{"compound": "Cu₈Ga", "space_group": "I4/mmm, #139", "system": "+2% strain applied along the [001] axis", "method": "r²SCAN", "mean strain normal to the load axis [%]": -0.834}
{"compound": "Mg₂Zn₂SSe₃", "space_group": "P3m1, #156", "system": "+1% strain applied along the [112̄0] axis", "method": "r²SCAN", "mean strain normal to the load axis [%]": -0.315}
{"compound": "vanadium(IV) oxide(R)", "system": "+1.5% strain applied along the [110] axis", "method": "r²SCAN", "mean strain normal to the load axis [%]": -0.197}
{"compound": "hexagonal dilithium peroxide", "system": "-1.5% strain applied along the [112̄0] axis", "method": "r²SCAN", "mean strain normal to the load axis [%]": 0.285}
{"compound": "LaCuGa₃", "space_group": "I4mm, #107", "system": "+1% strain applied along the [110] axis", "method": "r²SCAN", "mean strain normal to the load axis [%]": -0.242}
{"compound": "In₆N₅As", "space_group": "P31m, #157", "system": "-1.6% strain applied along the [112̄0] axis", "method": "r²SCAN", "mean strain normal to the load axis [%]": 0.500}
{"compound": "LaCo₂B₂", "space_group": "I4/mmm, #139", "system": "+3% strain applied along the [001] axis", "method": "r²SCAN", "mean strain normal to the load axis [%]": -0.603}